DFT results

cubic ScSCl (F-43m) (spin polarisation off) was studied in r²SCAN+rVV10, where its density ρ equals 2.60 g/cm3 and its cohesive energy of the solid equals 5.15 eV atom⁻¹.